## Ge1 Mn3 in I4mm
DFT (r2SCAN) results
shear modulus: 62 GPa